| Crystal | Symmetry | Theory | Result |
|---|---|---|---|
| Hf4CuGa | P4/mcc | PBEsol | cell volume V 222.6 Å³; number of formula units Z 2 |
| Ge2N4Si | Pm | MACE-MPA-0 (machine-learned potential) | cell volume V 167.1 Å³; number of atoms in the cell 14; volume per atom 11.93 Å³ |
| S3SeTiW | R3m | rVV10 | cell volume V (hexagonal axes) 354.3 Å³; number of atoms in the cell 18 |
| GdSBr | P4/nmm | PBEsol | cell volume V (Z = 2) 137.3 Å³ |
| LaNi4Pt | Cmmm | optB88-vdW | cell volume V (Z = 2) 182.0 Å³ |
| CoFePt | P3m1 | EAM (force field) | cell volume V 36.90 Å³; number of atoms in the cell 3; volume per atom 12.30 Å³ |
| TiRu3 | I4/mmm | PBE+SOC | cell volume V 114.0 Å³; number of atoms in the cell 8 |
| MgNi3O4 | R-3m | MACE-MPA-0 (machine-learned potential) | cell volume V (hexagonal axes, 24 atoms) 231.2 Å³; volume per atom 9.632 Å³ |